Calculated properties

When Ga6NSb2PAs2 [No. 6] is calculated with r²SCAN, the unit cell volume (Z = 1) is 265.7 Å³.

When B2 ScAg [No. 221] is calculated with LDA, the unit cell volume is 37.16 Å³ and the number of formula units Z is 1.

When Cu4SO [No. 215] is calculated with r²SCAN, the unit cell volume (6 atoms) is 95.02 Å³ and the volume per atom is 15.84 Å³.

When Co6Ir [C2/m] is calculated with r²SCAN, the unit cell volume (42 atoms) is 485.5 Å³.

We ran HSE on Rb2PbTe2 [No. 72] and found that its unit cell volume is 955.9 Å³, its number of formula units Z is 4 and its volume per atom is 47.79 Å³.

When alpha-iron is calculated with r²SCAN, the unit cell volume is 23.57 Å³ and the number of atoms in the cell is 2.

When Ba2SnSe2S2 [No. 11] is calculated with SevenNet-l3i5 (machine-learned potential), the unit cell volume is 457.2 Å³ and the number of formula units Z is 2.

We ran CHGNet 0.3.0 (machine-learned potential) on TiVO3 [No. 161] (remark: not the ground state) and found that its unit cell volume (hexagonal axes) is 327.5 Å³ and its number of formula units Z is 6.